First-principles data

Sr3Co2TiO9 in C2 by HSE06 → calculated Eg (one spin channel) 1.79 eV